Simulation summary

Q: What does r2SCAN give for the 193Ir Mössbauer spectrum of V2CoIr5 [Pbam]?
A: The average isomer shift relative to Ir metal is 0.87 mm/s.

Task: estimate the r2SCAN result for the 193Ir Mössbauer spectrum of La2CoIr3Ge4 [P-4m2].
Answer: average isomer shift relative to Ir metal 0.53 mm/s

Q: What does r2SCAN give for the 193Ir Mössbauer spectrum of CrRhIr2 [Ama2]?
A: The average isomer shift relative to Ir metal is 0.74 mm/s.

Task: estimate the r²SCAN+rVV10 result for the 193Ir Mössbauer resonance in IrSr [P6₃/mmc, hexagonal].
Answer: average isomer shift relative to Ir metal 2.38 mm/s

Q: What does r2SCAN give for the 193Ir Mössbauer resonance in Al₄Ir₃Fe [I4/mmm, tetragonal]?
A: The average isomer shift relative to Ir metal is -0.15 mm/s.